{"formula": "ZnMoN₂", "sg": "P3m1", "xc": "LAK", "density of states within about 0.4 eV of the Fermi level [states/eV per atom]": 0.462}
{"formula": "B2 TiCo", "sg": "Pm3̄m", "xc": "DFT-r2SCAN", "density of states within about 0.4 eV of the Fermi level [states/eV per atom]": 0.642, "spin polarisation near the Fermi level [%]": 63.45, "largest spin moment on one atom [μB]": 1.389}
{"formula": "TiFeO₄", "sg": "I4̄m2", "case": "substitutional Os impurity at the Fe site, sublattice concentration 1/5", "xc": "DFT-PBEsol", "remark": "doubtful", "density of states within about 0.4 eV of the Fermi level [states/eV per atom]": 0.455, "spin polarisation near the Fermi level [%]": -62.46, "net spin moment of the cell [μB]": 12, "largest spin moment on one atom [μB]": 2.683}
{"formula": "MgTi5Al2", "sg": "Cmmm", "xc": "PBEsol+SOC", "density of states within about 0.4 eV of the Fermi level [states/eV per atom]": 1.105}
{"formula": "Zr₂TiMo₃N₆", "sg": "P312", "case": "substitutional P impurity at the N site, sublattice concentration 1/18", "xc": "DFT-r2SCAN", "remark": "doubtful: the cells may differ in a second way, such as a distortion that only some of them made, so their differences needn't come from the stated change", "density of states within about 0.4 eV of the Fermi level [states/eV per atom]": 0.302}
{"formula": "La2Pd6SnGe", "sg": "C2/m", "xc": "DFT-HSE06", "density of states within about 0.4 eV of the Fermi level [states/eV per atom]": 0.357, "energy of mixing from LaPd3Ge and LaPd3Sn in the Imma structure [meV/atom]": 1.281}
{"formula": "Ba₂Nb₅O₉", "sg": "P4/mmm", "case": "substitutional Pb impurity at the Nb site (5-fold site), sublattice concentration 1/10", "xc": "AM05", "density of states within about 0.4 eV of the Fermi level [states/eV per atom]": 0.220}
{"formula": "BaAgSi", "sg": "Immm", "xc": "DFT-HSE06", "density of states within about 0.4 eV of the Fermi level [states/eV per atom]": 0.516}
{"formula": "Pd₂Si₃", "sg": "P4̄c2", "xc": "LAK", "density of states within about 0.4 eV of the Fermi level [states/eV per atom]": 0.361}
{"formula": "MnCo₃Ga₂", "sg": "Cmmm", "xc": "WC", "density of states within about 0.4 eV of the Fermi level [states/eV per atom]": 0.664, "spin polarisation near the Fermi level [%]": 35.24, "largest spin moment on one atom [μB]": 2.949}
{"formula": "Hf₂CoIn", "sg": "P4/mmm", "case": "ferromagnetic (110) planes stacked antiferromagnetically", "xc": "DFT-r2SCAN", "density of states within about 0.4 eV of the Fermi level [states/eV per atom]": 0.770, "largest spin moment on one atom [μB]": 1.274}
{"formula": "Zr₂Ir₃PtSi₄", "sg": "C222", "xc": "DFT-r2SCAN", "density of states within about 0.4 eV of the Fermi level [states/eV per atom]": 0.357}
{"formula": "ordered Mo₀.₅W₂.₅RuCN", "sg": "C2", "xc": "DFT-PBEsol", "density of states within about 0.4 eV of the Fermi level [states/eV per atom]": 0.570, "shear modulus (Hill average) [GPa]": 130.8, "Young's modulus (Hill average) [GPa]": 346.7, "highest zone-centre vibration of the computed cell [cm⁻¹]": 780.2, "energy of mixing from Mo3RuCN and W3RuCN in the Imm2 structure [meV/atom]": -8.987, "Poisson's ratio (Hill average)": 0.326}
{"formula": "ordered Sr₀.₂₅Ca₀.₇₅Au₂Al", "sg": "Imm2", "xc": "DFT-r2SCAN", "density of states within about 0.4 eV of the Fermi level [states/eV per atom]": 0.385, "energy of mixing from CaAu2Al and SrAu2Al in the P63/mmc structure [meV/atom]": 9.709}
{"formula": "VCoNi₃Si₇", "sg": "Amm2", "case": "substitutional Ga impurity at the Si site (site 3 of 5), sublattice concentration 1/14", "xc": "DFT-HSE06", "density of states within about 0.4 eV of the Fermi level [states/eV per atom]": 0.166}
{"formula": "MoAlSb", "sg": "I4mm", "xc": "DFT (LDA)", "density of states within about 0.4 eV of the Fermi level [states/eV per atom]": 0.185}
{"formula": "AgCuS₆", "sg": "P1̄", "xc": "optPBE-vdW", "density of states within about 0.4 eV of the Fermi level [states/eV per atom]": 0.299}
{"formula": "Cu₅Sn", "sg": "F4̄3m", "xc": "DFT-HSE06", "density of states within about 0.4 eV of the Fermi level [states/eV per atom]": 0.322}
{"formula": "NiAuAgIn2", "sg": "P3m1", "case": "neutral Ag-on-In antisite (next to 3 Ag, 3 Au, 3 In and 2 Ni), 30-atom cell", "xc": "DFT-PBEsol", "density of states within about 0.4 eV of the Fermi level [states/eV per atom]": 0.489}
{"formula": "Pd₃AuSn₂Sb₆", "sg": "R3̄", "case": "substitutional Ag impurity at the Pd site, sublattice concentration 1/6", "xc": "HSEsol", "density of states within about 0.4 eV of the Fermi level [states/eV per atom]": 0.348}
{"formula": "Cd4MnPd5", "sg": "P4/mmm", "case": "spins alternating (001) planes", "xc": "DFT-PBEsol", "density of states within about 0.4 eV of the Fermi level [states/eV per atom]": 0.320, "largest spin moment on one atom [μB]": 3.857}
{"formula": "Co₄Pt₃Pd", "sg": "P4/mmm", "case": "substitutional Ir impurity at the Pt site (site 1 of 2), 16.7% Ir-doped", "xc": "LDA (VWN)", "density of states within about 0.4 eV of the Fermi level [states/eV per atom]": 1.336, "spin polarisation near the Fermi level [%]": -39.88, "net spin moment of the cell [μB]": 16.75, "largest spin moment on one atom [μB]": 1.831}
{"formula": "YZn2Al2", "sg": "I4/mmm", "case": "In substituting for Al, 25% In", "xc": "DFT (LDA)", "density of states within about 0.4 eV of the Fermi level [states/eV per atom]": 0.277}
{"formula": "Fe₂Co₂Ni₅Au₃", "sg": "Cm", "xc": "DFT-PBEsol", "density of states within about 0.4 eV of the Fermi level [states/eV per atom]": 0.919, "spin polarisation near the Fermi level [%]": -61.24, "largest spin moment on one atom [μB]": 2.816, "energy of mixing from FeCoNi4 and FeCoAu4 in the Amm2 structure [meV/atom]": 37.41}
{"formula": "Ti₄RhBi₂", "sg": "C2/c", "xc": "TM", "remark": "doubtful: the average over energy may be far from the value at the Fermi level itself, and can even change the other way", "density of states within about 0.4 eV of the Fermi level [states/eV per atom]": 1.023}
{"formula": "Hf₃B₂Bi", "sg": "P6₃/mmc", "case": "neutral missing B atom, cell size N_atoms = 36", "xc": "DFT-r2SCAN", "density of states within about 0.4 eV of the Fermi level [states/eV per atom]": 0.332}
{"formula": "TaNb₄Cu₄Si₄", "sg": "I4/m", "xc": "DFT-r2SCAN", "density of states within about 0.4 eV of the Fermi level [states/eV per atom]": 0.303}
{"formula": "HfTaPt₁₀", "sg": "C2/m", "xc": "DFT-PBEsol", "density of states within about 0.4 eV of the Fermi level [states/eV per atom]": 0.734, "shear modulus (Hill average) [GPa]": 95.86, "Young's modulus (Hill average) [GPa]": 257.2, "highest zone-centre vibration of the computed cell [cm⁻¹]": 187.0, "energy of mixing from TaPt5 and HfPt5 in the Cmmm structure [meV/atom]": -0.397, "Poisson's ratio (Hill average)": 0.342}
{"formula": "Au₆Cu₅", "sg": "Immm", "case": "substitutional Cd impurity at the Au site (next to 5 Au and 6 Cu), sublattice concentration 1/18", "xc": "DFT-r2SCAN", "density of states within about 0.4 eV of the Fermi level [states/eV per atom]": 0.284}
{"formula": "ZnInAl", "sg": "P4/nmm", "xc": "r2SCAN+D3(BJ)", "remark": "doubtful", "density of states within about 0.4 eV of the Fermi level [states/eV per atom]": 0.305}
{"formula": "SrPtGa₆", "sg": "P4/mmm", "xc": "r2SCAN+SOC", "density of states within about 0.4 eV of the Fermi level [states/eV per atom]": 0.267}
{"formula": "MgScPd₄Sn₂", "sg": "R3̄m", "case": "neutral missing Mg atom, cell size N_atoms = 32", "xc": "DFT-PBEsol", "density of states within about 0.4 eV of the Fermi level [states/eV per atom]": 0.455}